Simulation summary

CaAl2O4 (space group P4122) by r2SCAN+U ΔSCF, scaled to measurement → est. first 4f-to-5d transition energy of Ce(III) in absorption 2.44 eV
YKCs2H6 (space group P21, No. 4) by r2SCAN+U ΔSCF, scaled to measurement → est. first 4f-to-5d transition energy of Ce(III) in absorption 2.10 eV